DFT results

Q: What does r2SCAN+rVV10 give for Mo(110) in contact with zircon-structured YPO$_4$(100)?
A: The interfacial distance is 2.06 Å.

Q: What does DFT-r2SCAN give for In$_2$GaAsSb$_2$ [#115]?
A: The lowest optical phonon frequency at Γ (imaginary shown as negative) is 34.53 cm⁻¹.

Q: What does HSE06+BSE give for YSeCl [Pmmn]?
A: The binding energy E$_b$ of the lowest-energy direct exciton is 0.493 eV and the real part of the complex refractive index at 589 nm with excitonic effects is 2.444.

Q: What does r2SCAN with HSE06 band edges give for S on Se's site in Cu2SiSeS2 [Imm2] (in the growth that favours it most)?
A: The midgap formation energy is 0.15 eV.

Task: estimate the r2SCAN+U+rVV10 result for C$_2$H$_{10}$F$_4$MoN$_2$O$_2$ [#2].
Answer: E$_f$ -1.10 eV atom⁻¹

Q: What does r2SCAN+rVV10 give for BiTaS$_4$ [#12] (remark: has imaginary modes; may be too low, without LO-TO splitting)?
A: The maximum phonon frequency is 353 cm⁻¹.

Q: What does DFT-r2SCAN give for LaRh2SnP [P4/nmm]?
A: The Im ε$_{inter}$ at ħω = 0.5 eV is 41, the Im ε$_{inter}$ at ħω = 0.75 eV is 34, the Im ε$_{inter}$ at ħω = 1 eV is 33, the Im ε$_{inter}$ at ħω = 1.25 eV is 21, the Im ε$_{inter}$ at ħω = 1.5 eV is 16 and the Im ε$_{inter}$ at ħω = 2 eV is 16.

Task: estimate the DFT-r2SCAN result for Ta3C2 [R-3m].
Answer: mean atoms-in-molecules (AIM) charge on Ta 1.33 e and mean atoms-in-molecules (AIM) charge on C -1.99 e

Task: estimate the r2SCAN+rVV10 result for InAl$_4$As$_5$ [#119].
Answer: density 4.18 g cm⁻³, energy above the convex hull of competing phases 9 meV/atom and E$_{coh}$ 3.84 eV atom⁻¹

Q: What does DFT-r2SCAN give for CrCoPt$_2$ [#123]?
A: The DOS(E$_F$) is 0.59 per eV per atom.

Task: estimate the DFT-r2SCAN result for MgHfZrZn [#99].
Answer: net μ$_{spin}$ (SOC) 0.16 μB per formula unit

Task: estimate the DFT-r2SCAN result for CeGa [#63].
Answer: volume per atom 26.4 Å³/atom